Calculated properties

Task: estimate the r²SCAN result for trigonal TaMoN (space group P3m1, No. 156).
Answer: volume of the conventional unit cell 38.51 Å³ and number of atoms in the cell 3

Q: What does TM give for tetragonal Sb₂Al₂NAs₃ (space group P4̄m2, No. 115)?
A: The conventional cell volume is 184.2 Å³ and the number of formula units Z is 1.

Q: What does r2SCAN+U give for triclinic Ni₂Ga₂O₅ (space group P1̄, No. 2)?
A: The conventional cell volume (Z = 8) is 721.4 Å³.

Q: What does HSE06 give for tetragonal NdZnAsO (space group P4/nmm, No. 129)?
A: The volume of the conventional unit cell is 148.4 Å³ and the number of formula units Z is 2.

Task: estimate the HSE06 result for cubic ScAgIn₂ (space group Fm3̄m, No. 225).
Answer: cell volume (16 atoms) 342.9 Å³ and volume per atom 21.43 Å³

Q: What does r²SCAN give for PdAuAl4 (space group I41/amd)?
A: The cell volume (24 atoms) is 423.6 Å³.

Task: estimate the PET-OMat-S (machine-learned potential) result for rhombohedral LaCuO₃ (space group R3̄c, No. 167).
Answer: conventional cell volume (hexagonal axes) 353.2 Å³, number of formula units Z 6 and volume per atom 11.77 Å³

Task: estimate the AM05 result for cubic Cu₂O (space group Fm3̄m, No. 225).
Answer: conventional cell volume 130.5 Å³ and number of atoms in the cell 12